First-principles data

| Compound | Space group | Theory | Result |
|---|---|---|---|
| Nb6AlAu | Pm-3, no. 200 | PBEsol+DMFT | largest paramagnetic-state d-shell local moment at long times 0.212 Bohr magnetons; largest instantaneous d-shell magnetic moment 1.753 Bohr magnetons; quasiparticle mass enhancement 1.164 |
| Rb2PdTe2 | Immm, no. 71 | PBEsol+DMFT | largest paramagnetic-state d-shell local moment at long times 0.007 Bohr magnetons; largest instantaneous d-shell magnetic moment 0.705 Bohr magnetons |